NiRhAl2 (space group Fm-3m, cubic)
functional: PBEsol
cell volume V (Z = 4): 201.0 Å³

Ti2Bi5O12 (space group C2/m, monoclinic)
functional: HSE06
cell volume V (Z = 2): 529.4 Å³

Cu2ZnGeTe4 (space group I-42m, tetragonal)
functional: r2SCAN+rVV10
cell volume V (Z = 2): 429.1 Å³

Sr2ZrTiO6 (space group Fm-3m)
functional: MACE-MPA-0+D3(BJ) (machine-learned potential)
cell volume V: 528.8 Å³
number of atoms in the cell: 40

BS (space group Fmm2)
functional: rVV10
cell volume V (Z = 8): 224.4 Å³

SnGe3 (space group P63mc, hexagonal)
functional: PBEsol
cell volume V: 205.6 Å³
number of formula units Z: 2

Pd4S5F3 (space group Imm2)
functional: PBE
cell volume V: 479.8 Å³
number of atoms in the cell: 24

WCo2Al (space group P4/mmm)
functional: LDA
cell volume V (4 atoms): 46.64 Å³

ScNb2Zn (space group P4/mmm, tetragonal)
functional: HISS
cell volume V: 72.41 Å³
number of atoms in the cell: 4
volume per atom: 18.10 Å³

SbB3N4 (space group Cm, monoclinic)
functional: PBEsol
cell volume V (Z = 2): 156.1 Å³
volume per atom: 9.756 Å³

Hf2Au (space group I4/mmm)
functional: r²SCAN
cell volume V: 121.8 Å³
number of atoms in the cell: 6

Y3B2 (space group P-6m2, hexagonal)
functional: r²SCAN
cell volume V (Z = 1): 100.2 Å³